CsCO2N6 (space group P21/c, #14), (010) surface, outermost layer O, subsurface CsN, from the bulk band edges by HSE06 => surface ionization energy 7.1 eV